Simulation summary

Calculations on ScZr2Pd2 (P4/mbm) with r²SCAN yield a hull distance of 87 meV/atom, a cohesive energy (E_coh) of 5.29 eV/atom, a total DOS at the Fermi energy of 0.90 per eV per atom, a γ_band of 10.55 mJ/(mol K²) and a ρ of 7.38 g cm⁻³. With r²SCAN, we obtain for Hf6MnRu5 (Immm) a hull distance of 19 meV/atom, a cohesive energy (E_coh) of 6.80 eV/atom, a total DOS at the Fermi energy of 0.20 per eV per atom, a γ_band of 5.8 mJ/(mol K²), a ρ of 13.57 g cm⁻³ and a ΔE_f with SOC of -0.735 eV/atom. With r²SCAN, we obtain for Sc2AgZn (Fm-3m) a hull distance of 13 meV/atom, a cohesive energy (E_coh) of 3.42 eV/atom, a total DOS at the Fermi energy of 0.71 per eV per atom, a γ_band of 6.68 mJ/(mol K²) and a ρ of 5.67 g cm⁻³. Calculations on MoCrGa (I4mm) with r²SCAN yield a hull distance of 142 meV/atom, a cohesive energy (E_coh) of 3.99 eV/atom, a total DOS at the Fermi energy of 0.30 per eV per atom, a γ_band of 2.10 mJ/(mol K²) and a ρ of 8.46 g cm⁻³. Calculations on La3Rh4Sn2 (C2/m) with r²SCAN yield a hull distance of 53 meV/atom, a cohesive energy (E_coh) of 5.27 eV/atom, a total DOS at the Fermi energy of 0.51 per eV per atom, a γ_band of 10.89 mJ/(mol K²), a ρ of 8.62 g cm⁻³ and a ΔE_f with SOC of -0.815 eV/atom. With r²SCAN, we obtain for TaCrPt14 (P4/mmm) a hull distance of 31 meV/atom, a cohesive energy (E_coh) of 6.00 eV/atom, a total DOS at the Fermi energy of 0.97 per eV per atom, a γ_band of 36.5 mJ/(mol K²), a ρ of 20.16 g cm⁻³ and a ΔE_f with SOC of -0.297 eV/atom. Calculations on Fe2Ni3Rh4 (C2/m) with r²SCAN yield a hull distance of 82 meV/atom, a cohesive energy (E_coh) of 5.04 eV/atom, a total DOS at the Fermi energy of 0.87 per eV per atom, a γ_band of 18.45 mJ/(mol K²) and a ρ of 10.23 g cm⁻³. With r²SCAN, we obtain for HfMn4In (F-43m) a hull distance of 29 meV/atom, a cohesive energy (E_coh) of 3.70 eV/atom, a total DOS at the Fermi energy of 0.76 per eV per atom, a γ_band of 10.68 mJ/(mol K²), a ρ of 8.84 g cm⁻³ and a ΔE_f with SOC of -0.089 eV/atom. With r²SCAN, we obtain for Sr2Au6SnSi (Pmmn) a hull distance of 44 meV/atom, a cohesive energy (E_coh) of 3.75 eV/atom, a total DOS at the Fermi energy of 0.36 per eV per atom, a γ_band of 8.5 mJ/(mol K²), a ρ of 10.56 g cm⁻³ and a ΔE_f with SOC of -0.546 eV/atom. With r²SCAN, we obtain for Fe3Ni4 (Immm) a hull distance of 21 meV/atom, a cohesive energy (E_coh) of 4.75 eV/atom, a total DOS at the Fermi energy of 0.73 per eV per atom, a γ_band of 11.97 mJ/(mol K²) and a ρ of 8.60 g cm⁻³. Calculations on Cu3CrSe4 (I-42m) with r²SCAN yield a hull distance of 102 meV/atom, a cohesive energy (E_coh) of 3.48 eV/atom, a total DOS at the Fermi energy of 0.47 per eV per atom, a γ_band of 8.80 mJ/(mol K²) and a ρ of 5.59 g cm⁻³. Calculations on Hf4CoP (P4/mcc) with r²SCAN yield a hull distance of 101 meV/atom, a cohesive energy (E_coh) of 6.20 eV/atom, a total DOS at the Fermi energy of 0.86 per eV per atom, a γ_band of 12.24 mJ/(mol K²), a ρ of 12.49 g cm⁻³ and a ΔE_f with SOC of -0.615 eV/atom. With r²SCAN, we obtain for Zr2Ag2In (Cmmm) a hull distance of 38 meV/atom, a cohesive energy (E_coh) of 4.09 eV/atom, a total DOS at the Fermi energy of 0.76 per eV per atom, a γ_band of 9.00 mJ/(mol K²) and a ρ of 8.51 g cm⁻³. Calculations on Ca2RhB10 (Pbam) with r²SCAN yield a hull distance of 61 meV/atom, a cohesive energy (E_coh) of 5.96 eV/atom, a total DOS at the Fermi energy of 0.18 per eV per atom, a γ_band of 5.5 mJ/(mol K²) and a ρ of 3.56 g cm⁻³. Calculations on L10 CrPt with r²SCAN yield a hull distance of 0.0 meV/atom, a cohesive energy (E_coh) of 5.06 eV/atom, a total DOS at the Fermi energy of 0.55 per eV per atom, a γ_band of 2.60 mJ/(mol K²), a ρ of 14.36 g cm⁻³ and a ΔE_f with SOC of -0.467 eV/atom. With r²SCAN, we obtain for MgHf5N6 (C2/m) a hull distance of 22 meV/atom, a cohesive energy (E_coh) of 7.02 eV/atom, a total DOS at the Fermi energy of 0.23 per eV per atom, a γ_band of 6.5 mJ/(mol K²), a ρ of 12.17 g cm⁻³ and a ΔE_f with SOC of -1.829 eV/atom. With r²SCAN+rVV10, we obtain for RbCuZrTeS2 (Cmcm) a hull distance of 40 meV/atom, a cohesive energy (E_coh) of 4.55 eV/atom, a total DOS at the Fermi energy of 0.05 per eV per atom, a γ_band of 0.72 mJ/(mol K²), a ρ of 4.55 g cm⁻³ and a ΔE_f with SOC of -1.278 eV/atom. With r²SCAN, we obtain for BaLa2Mg2In2 (R-3m) a hull distance of 78 meV/atom, a cohesive energy (E_coh) of 2.98 eV/atom, a total DOS at the Fermi energy of 0.40 per eV per atom, a γ_band of 6.51 mJ/(mol K²) and a ρ of 4.98 g cm⁻³. With r²SCAN, we obtain for La3Pd6Cu2 (Im-3m) a hull distance of 54 meV/atom, a cohesive energy (E_coh) of 4.68 eV/atom, a total DOS at the Fermi energy of 0.28 per eV per atom, a γ_band of 7.3 mJ/(mol K²) and a ρ of 8.91 g cm⁻³. Calculations on CaPd2PtB (P4/mmm) with r²SCAN yield a hull distance of 66 meV/atom, a cohesive energy (E_coh) of 5.07 eV/atom, a total DOS at the Fermi energy of 0.56 per eV per atom, a γ_band of 6.55 mJ/(mol K²), a ρ of 9.75 g cm⁻³ and a ΔE_f with SOC of -0.628 eV/atom. Calculations on ScMnAl (Imma) with r²SCAN yield a hull distance of 12 meV/atom, a cohesive energy (E_coh) of 4.01 eV/atom, a total DOS at the Fermi energy of 0.76 per eV per atom, a γ_band of 5.34 mJ/(mol K²) and a ρ of 3.99 g cm⁻³. With r²SCAN+rVV10, we obtain for UCI (C2/m) a hull distance of 0.0 meV/atom, a cohesive energy (E_coh) of 5.80 eV/atom, a total DOS at the Fermi energy of 0.29 per eV per atom, a γ_band of 2.04 mJ/(mol K²), a ρ of 8.58 g cm⁻³ and a ΔE_f with SOC of -0.741 eV/atom. Calculations on Sc4CS3 (Cmmm) with r²SCAN yield a hull distance of 9 meV/atom, a cohesive energy (E_coh) of 5.93 eV/atom, a total DOS at the Fermi energy of 0.31 per eV per atom, a γ_band of 5.92 mJ/(mol K²) and a ρ of 3.62 g cm⁻³. Calculations on Ca3Ni4Cu4 (I-43m) with r²SCAN yield a hull distance of 61 meV/atom, a cohesive energy (E_coh) of 3.73 eV/atom, a total DOS at the Fermi energy of 0.18 per eV per atom, a γ_band of 4.6 mJ/(mol K²) and a ρ of 5.42 g cm⁻³. Calculations on Ti4InGeN2 (P-6m2) with r²SCAN yield a hull distance of 39 meV/atom, a cohesive energy (E_coh) of 5.58 eV/atom, a total DOS at the Fermi energy of 0.53 per eV per atom, a γ_band of 10.08 mJ/(mol K²) and a ρ of 6.24 g cm⁻³. With r²SCAN, we obtain for Rh3IrPt4 (C2/m) a hull distance of 57 meV/atom, a cohesive energy (E_coh) of 5.75 eV/atom, a total DOS at the Fermi energy of 1.51 per eV per atom, a γ_band of 28.48 mJ/(mol K²), a ρ of 18.26 g cm⁻³ and a ΔE_f with SOC of 0.010 eV/atom. With r²SCAN, we obtain for NiInZrSe3 (P21/m) a hull distance of 91 meV/atom, a cohesive energy (E_coh) of 4.31 eV/atom, a total DOS at the Fermi energy of 0.41 per eV per atom, a γ_band of 5.82 mJ/(mol K²) and a ρ of 5.84 g cm⁻³. With r²SCAN, we obtain for YCuZnGe2 (I-4m2) a hull distance of 68 meV/atom, a cohesive energy (E_coh) of 3.90 eV/atom, a total DOS at the Fermi energy of 0.48 per eV per atom, a γ_band of 5.70 mJ/(mol K²) and a ρ of 6.89 g cm⁻³. Calculations on Ca11Au4Sn9 (Cmmm) with r²SCAN yield a hull distance of 52 meV/atom, a cohesive energy (E_coh) of 3.48 eV/atom, a total DOS at the Fermi energy of 0.37 per eV per atom, a γ_band of 20.6 mJ/(mol K²), a ρ of 6.03 g cm⁻³ and a ΔE_f with SOC of -0.735 eV/atom. Calculations on Pd9ZnIn2 (P4/mmm) with r²SCAN yield a hull distance of 44 meV/atom, a cohesive energy (E_coh) of 4.01 eV/atom, a total DOS at the Fermi energy of 0.84 per eV per atom, a γ_band of 23.8 mJ/(mol K²) and a ρ of 11.18 g cm⁻³. With r²SCAN, we obtain for PtAu3Zn8 (Fmmm) a hull distance of 49 meV/atom, a cohesive energy (E_coh) of 2.55 eV/atom, a total DOS at the Fermi energy of 0.32 per eV per atom, a γ_band of 9.1 mJ/(mol K²), a ρ of 10.52 g cm⁻³ and a ΔE_f with SOC of -0.238 eV/atom. With r²SCAN, we obtain for CaScSi2 (Amm2) a hull distance of 107 meV/atom, a cohesive energy (E_coh) of 4.49 eV/atom, a total DOS at the Fermi energy of 0.56 per eV per atom, a γ_band of 5.24 mJ/(mol K²) and a ρ of 2.84 g cm⁻³.